AgMg<sub>2</sub>GaS<sub>4</sub> (I-42m, no. 121) / r2SCAN / formation energy -1.15 eV/atom
Rb<sub>3</sub>TeSe<sub>2</sub> (P-62m, no. 189) / r²SCAN+rVV10 / formation energy -1.06 eV/atom
C<sub>6</sub>H<sub>4</sub>INO (P2<sub>1</sub>, no. 4) / rVV10 / formation energy -0.01 eV/atom
La<sub>3</sub>RhZn (Fmmm, no. 69) / r2SCAN / formation energy -0.46 eV/atom